When the Ba–S complex in Al15Ga21N36 is calculated with VASP (PBE+U), the level above the valence edge is 1.283 eV, the barrier to hole capture is 0.253 eV, the log10 of the hole capture coefficient is -9.78 cm³/s and the luminescence energy is 2.28 eV.

When Mg incorporated into Al12Ga24N36 is calculated with VASP (HSE06 on PBE+U geometries), the level above the valence edge is 0.3901 eV, the barrier to hole capture is 0.000805 eV, the log10 of the hole capture coefficient is -4.71 cm³/s and the DLTS peak temperature is 159 K.

We ran VASP (PBE+U) on Ca incorporated into GaN and found that its level above the valence edge is 0.6873 eV, its log10 of the hole capture coefficient is -5.40 cm³/s, its DLTS peak temperature is 289 K and its luminescence energy is 2.15 eV.

When the Li–O complex in Al20Ga16N36 is calculated with VASP (PBE+U), the level above the valence edge is 1.130 eV, the log10 of the hole capture coefficient is -6.19 cm³/s, the DLTS peak temperature is 485 K and the radiative electron capture coefficient is 0.178 10⁻¹³ cm³/s.

We ran VASP (PBE+U) on the Sb–Zn complex in GaN and found that its level above the valence edge is 1.545 eV, its DLTS peak temperature is 1330 K and its radiative electron capture coefficient is 0.294 10⁻¹³ cm³/s.

When Mg incorporated into Al16Ga16In4N36 is calculated with VASP (HSE06 on PBE+U geometries), the level above the valence edge is 0.3432 eV, the barrier to hole capture is 0.00616 eV, the log10 of the hole capture coefficient is -5.09 cm³/s and the luminescence energy is 2.76 eV.

We ran VASP (PBE) on As in Al8Ga28N36 and found that its level above the valence edge is 0.2339 eV, its barrier to hole capture is 6.2e-05 eV, its DLTS peak temperature is 113 K and its radiative electron capture coefficient is 9.13 10⁻¹³ cm³/s.

When the C–Si complex in AlN is calculated with VASP (PBE+U), the level above the valence edge is 0.9081 eV, the log10 of the hole capture coefficient is -7.89 cm³/s, the luminescence energy is 4.11 eV and the radiative electron capture coefficient is 3.79 10⁻¹³ cm³/s.

When Ca in 10 nm of Ga17In19N36 is calculated with VASP (PBE+U), the level above the valence edge is 0.4944 eV, the barrier to electron capture is 0.246 eV and the log10 of the SRH lifetime is -6.73 s.

When Mg incorporated into Al22Ga14N36 is calculated with VASP (PBE+U), the level above the valence edge is 0.5210 eV, the barrier to hole capture is 0.00237 eV, the log10 of the hole capture coefficient is -4.32 cm³/s and the radiative electron capture coefficient is 1.00 10⁻¹³ cm³/s.

When Li–O in Al9Ga27N36 is calculated with VASP (PBE+U), the level above the valence edge is 1.065 eV, the barrier to hole capture is 0.134 eV, the log10 of the hole capture coefficient is -6.03 cm³/s and the DLTS peak temperature is 451 K.